{"formula": "Ir₄Ga₂Al₉", "sg": "R3", "case": "temperature: 300", "xc": "Boltzmann equation in PET-MAD, on a structure that the potential relaxed and DFT didn't", "average fractional linewidth Γ/ω at T = 300 K from the phonon BTE with an ML potential [%]": 25.20}
{"formula": "BeNb₂O₄", "sg": "Pm", "case": "temperature: 300", "xc": "Boltzmann equation in PET-MAD, on a structure that the potential relaxed and DFT didn't", "average fractional linewidth Γ/ω at T = 300 K from the phonon BTE with an ML potential [%]": 12.71}
{"formula": "ordered Sr₀.₇₅Ca₀.₂₅O", "sg": "Pm3̄m", "case": "temperature: 300", "xc": "Boltzmann equation in PET-MAD, on a structure that the potential relaxed and DFT didn't", "average fractional linewidth Γ/ω at T = 300 K from the phonon BTE with an ML potential [%]": 24.13}
{"formula": "Cs2Hg2ZnTe4", "sg": "Ibam", "case": "temperature: 300", "xc": "Boltzmann equation in PET-MAD, on a structure that the potential relaxed and DFT didn't", "average fractional linewidth Γ/ω at T = 300 K from the phonon BTE with an ML potential [%]": 19.60}